Simulation summary

Mg1 O4 Te1 (Cmmm, #65) was studied in r2SCAN+rVV10, where its total magnetization equals 0.00 μB per formula unit.